Simulation summary

Calculations on Ni4PtGaAs (P4/mmm) with DFT-PBEsol yield a cell volume (7 atoms) of 87.99 Å³.

With DFT (LDA), we obtain for MgSnO2 (P4mm) a cell volume V (4 atoms) of 66.55 Å³ and a volume per atom of 16.64 Å³.

With DFT (LDA), we obtain for SrCd2As2 (P-3m1) a unit cell volume (5 atoms) of 121.1 Å³ and a volume per atom of 24.23 Å³.

Calculations on Cd8SnSiGe2 (I4/mmm) with PET-OMat-S (machine-learned potential) yield a unit cell volume (24 atoms) of 594.3 Å³.

Calculations on CuAl (P2/m) with HSEsol yield a unit cell volume of 26.14 Å³ and a number of formula units Z of 1.

Calculations on Ga3AlAs4 (Pmm2) with DFT-PBEsol yield a volume of the conventional unit cell of 182.0 Å³ and a number of atoms in the cell of 8.

Calculations on Co3Ga (P63/mmc) with DFT-PBEsol yield a cell volume V of 87.82 Å³ and a number of atoms in the cell of 8.

With DFT-r2SCAN, we obtain for La2IrTe (R-3m) a unit-cell volume (hexagonal axes, Z = 3) of 364.2 Å³.

With DFT-r2SCAN, we obtain for CaN6 (Fddd) a volume of the conventional unit cell of 736.4 Å³, a number of formula units Z of 8 and a volume per atom of 13.15 Å³.

Calculations on Ta4CoGe (I422) with vdW-DF3-opt2 yield a volume of the conventional unit cell of 191.1 Å³, a number of atoms in the cell of 12 and a volume per atom of 15.92 Å³.

Calculations on GeO2 (C2221) with PBE+D3(BJ) yield a volume of the unit cell (Z = 8) of 380.4 Å³.

Calculations on ordered HfS1.5Se0.5 (Pm) with r2SCAN+D3(BJ) yield a volume of the conventional unit cell (6 atoms) of 137.9 Å³.